Calculated properties

Formula & Symmetry & Functional & Remark & Result \\
\hline
ZrPd$_{2}$Au & Fmmm & GAM & - & unit-cell volume (16 atoms) 280.8 Å³ \\
TaNbPt$_{3}$ & Cmcm & hybrid DFT (HSE06) & - & unit cell volume 317.3 Å³; number of atoms in the cell 20 \\
CuCr$_{2}$S$_{4}$ & P2/m & DFT-PBEsol & - & unit cell volume 109.5 Å³; number of atoms in the cell 7 \\
Rb$_{2}$MgB$_{2}$O$_{5}$ & C2 & DFT (r2SCAN) & - & cell volume (20 atoms) 343.8 Å³; volume per atom 17.19 Å³ \\
CuPt-ordered In2PAs & R3m & GFN1-xTB (tight binding) & - & volume of the unit cell (hexagonal axes) 326.8 Å³; number of formula units Z 3; volume per atom 27.24 Å³ \\
BaSrHgGe & P$\bar{4}$3m & SevenNet-l3i5 (machine-learned potential) & - & unit cell volume (Z = 4) 532.5 Å³ \\
Hf$_{3}$Co$_{2}$Ni$_{3}$ & P$\bar{6}$2m & SevenNet-0 (machine-learned potential) & doubtful: it relaxed to a cell whose proportions differ from the given one's by over 8% & unit cell volume 118.5 Å³; number of formula units Z 1; volume per atom 14.81 Å³ \\
TaNbAsO$_{7}$F & Amm2 & DFT (r2SCAN) & - & volume of the unit cell 247.0 Å³; number of atoms in the cell 22 \\